First-principles data

We ran EAM (force field) on Co2PdNi4 (space group I4mm) and found that its unit cell volume (14 atoms) is 162.5 Å³.
We ran PET-OMat-S (machine-learned potential) on tristrontium dibismuthide (space group R-3, #148) and found that its unit cell volume (hexagonal axes, Z = 9) is 1849 Å³.
We ran DFT (r2SCAN) on Hf2BTe (space group R-3m) and found that its unit cell volume (hexagonal axes, Z = 3) is 226.9 Å³.
When Y2MgRuCl (space group P4/nmm, #129) is calculated with r2SCAN+rVV10, the unit cell volume is 228.1 Å³, the number of formula units Z is 2 and the volume per atom is 22.81 Å³.
When EuAuSi (space group P-6m2, #187) is calculated with DFT (r2SCAN), the unit cell volume is 275.6 Å³ and the number of atoms in the cell is 12.
When KSc3Te4 (space group R-3m, #166) is calculated with r2SCAN+rVV10, the unit cell volume (hexagonal axes, 24 atoms) is 688.3 Å³ and the volume per atom is 28.68 Å³.
When gamma-CuI (space group F-43m) is calculated with MACE-MPA-0 (machine-learned potential), the unit cell volume is 225.3 Å³ and the number of formula units Z is 4.
We ran DFT (r2SCAN) on Ba2RuO3 (space group Immm, #71) and found that its unit cell volume (Z = 2) is 210.6 Å³.
We ran r2SCAN+rVV10 on C8H16CuF6N4O4V (space group P2/c, #13) and found that its unit cell volume (80 atoms) is 776.8 Å³.
When AgCu2GaS4 (space group I-42m, #121) is calculated with DFT (PBEsol), the unit cell volume (16 atoms) is 300.1 Å³.
When SnBiSbTe (space group R3m, #160) is calculated with r2SCAN+rVV10, the unit cell volume (hexagonal axes, 12 atoms) is 391.2 Å³.
We ran hybrid DFT (HSE06) on La3MgAlS7 (space group P63, #173) and found that its unit cell volume is 552.7 Å³ and its number of atoms in the cell is 24.
We ran BEEF-vdW on Ta4CN3 (space group P2/m, #10) and found that its unit cell volume (8 atoms) is 87.02 Å³.
When Hf8O15 (space group P1, #1) is calculated with DFT (r2SCAN), the unit cell volume is 265.0 Å³, the number of atoms in the cell is 23 and the volume per atom is 11.52 Å³.
We ran PET-MAD-S 1.6 (machine-learned potential) on SnGe2 (space group I41/amd, #141) and found that its unit cell volume (Z = 4) is 324.3 Å³ and its volume per atom is 27.02 Å³.
We ran GFN1-xTB (tight binding) on SiGe (space group C2/m, #12) and found that its unit cell volume (16 atoms) is 370.2 Å³.
We ran DFT (PBEsol) on La2RuZn4 (space group P4/nmm) and found that its unit cell volume is 269.2 Å³ and its number of formula units Z is 2.
When Sr2Ti2SnO8 (space group C2/m, #12) is calculated with r2SCAN+rVV10, the unit cell volume is 358.9 Å³ and the number of formula units Z is 2.
When SrZn2Si2N (space group Fmmm, #69) is calculated with PET-OMat-S (machine-learned potential), the unit cell volume (Z = 4) is 425.2 Å³.
We ran PET-MAD-S 1.6 (machine-learned potential) on KPt2Se3 (space group R-3m) and found that its unit cell volume (hexagonal axes) is 929.4 Å³, its number of formula units Z is 6 and its volume per atom is 25.82 Å³.
When CaAgNiP2 (space group I-4m2, #119) is calculated with DFT (PBEsol), the unit cell volume is 159.5 Å³ and the number of atoms in the cell is 10.
When orthorhombic lanthanum ferrite (space group Pnma, #62) is calculated with DFT (r2SCAN), the unit cell volume is 242.8 Å³ and the number of atoms in the cell is 20.
We ran r2SCAN+rVV10 on La5SbTe4 (space group I4/m) and found that its unit cell volume (20 atoms) is 678.8 Å³.
We ran DFT (PBEsol) on Ge2SeTe (space group P3m1) and found that its unit cell volume is 286.6 Å³ and its number of formula units Z is 3.
When Ge5C2F2 (space group P-3m1, #164) is calculated with r2SCAN+rVV10, the unit cell volume is 135.5 Å³, the number of formula units Z is 1 and the volume per atom is 15.05 Å³.
We ran r2SCAN+rVV10 on C15H13ClN2O3 (space group P-1) and found that its unit cell volume (68 atoms) is 654.8 Å³ and its volume per atom is 9.630 Å³.
We ran DFT (r2SCAN) on Sr8Rh3RuO16 (space group I-4) and found that its unit cell volume is 767.8 Å³, its number of formula units Z is 2 and its volume per atom is 13.71 Å³.
When C14H14N4Se4 (space group P-1, #2) is calculated with r2SCAN+D3(BJ), the unit cell volume is 414.6 Å³, the number of atoms in the cell is 36 and the volume per atom is 11.52 Å³.
When delta-titanium nitride is calculated with DFT (PBEsol), the unit cell volume (Z = 4) is 74.64 Å³ and the volume per atom is 9.329 Å³.
When rubidium tetrafluoroferrate(III) (space group P4/mmm, #123) is calculated with r2SCAN+U, the unit cell volume (6 atoms) is 97.14 Å³.
When KEuPSe4 (space group P21/m, #11) is calculated with r2SCAN+rVV10, the unit cell volume is 398.2 Å³ and the number of formula units Z is 2.
We ran DFT (PBE) on SrCa2F6 (space group Immm, #71) and found that its unit cell volume (18 atoms) is 267.4 Å³ and its volume per atom is 14.85 Å³.